Computed values

We ran PET-OMat-S (machine-learned potential) on tetragonal LaTi2Ge4 (lanthanum titanium germanide) [I4/mmm] and found that its cell volume V (14 atoms) is 262.5 Å³.